Formula & Space group & Functional & Result \\
\hline
Hf6NiGe2 & P-62m & DFT-r2SCAN & Hf 5d projected DOS at the Fermi level (states/eV per Hf atom) 0.86; Ni 3d projected DOS at the Fermi level (states/eV per Ni atom) 0.41; Ge 4s projected DOS at the Fermi level (states/eV per Ge atom) 0.009; Ge 4p projected DOS at the Fermi level (states/eV per Ge atom) 0.25 \\
orthorhombic ScSn & Pnma & DFT-r2SCAN & Sc 3d projected DOS at the Fermi level (states/eV per Sc atom) 0.75; Sn 5s projected DOS at the Fermi level (states/eV per Sn atom) 0.010; Sn 5p projected DOS at the Fermi level (states/eV per Sn atom) 0.20 \\
cubic KIrO$_3$ & Pn$\bar{3}$ & DFT-r2SCAN & Ir 5d projected DOS at the Fermi level (states/eV per Ir atom) 0.74; O 2p projected DOS at the Fermi level (states/eV per O atom) 0.23 \\
Y8CP3Se4 & R-3m & DFT-r2SCAN & Y 4d projected DOS at the Fermi level (states/eV per Y atom) 0.50; C 2p projected DOS at the Fermi level (states/eV per C atom) 0.076; P 3p projected DOS at the Fermi level (states/eV per P atom) 0.075; Se 4p projected DOS at the Fermi level (states/eV per Se atom) 0.074 \\
monoclinic Ba$_2$AuGa & P2$_1$/m & DFT-r2SCAN & Ba 5d projected DOS at the Fermi level (states/eV per Ba atom) 0.54; Au 5d projected DOS at the Fermi level (states/eV per Au atom) 0.046; Ga 4s projected DOS at the Fermi level (states/eV per Ga atom) 0.021; Ga 4p projected DOS at the Fermi level (states/eV per Ga atom) 0.49 \\
trigonal HfTi$_3$As$_2$P$_2$ & P3m1 & DFT-r2SCAN & Hf 5d projected DOS at the Fermi level (states/eV per Hf atom) 0.40; Ti 3d projected DOS at the Fermi level (states/eV per Ti atom) 0.70; As 4s projected DOS at the Fermi level (states/eV per As atom) 0.005; As 4p projected DOS at the Fermi level (states/eV per As atom) 0.041; P 3p projected DOS at the Fermi level (states/eV per P atom) 0.028 \\
tetragonal MgV$_2$Rh$_3$ & P4/mmm & DFT-r2SCAN & V 3d projected DOS at the Fermi level (states/eV per V atom) 1.08; Rh 4d projected DOS at the Fermi level (states/eV per Rh atom) 0.40 \\
orthorhombic Ba$_3$Ag$_4$Au$_4$ & Immm & DFT-r2SCAN & Ba 5d projected DOS at the Fermi level (states/eV per Ba atom) 0.45; Ag 4d projected DOS at the Fermi level (states/eV per Ag atom) 0.030; Au 5d projected DOS at the Fermi level (states/eV per Au atom) 0.041 \\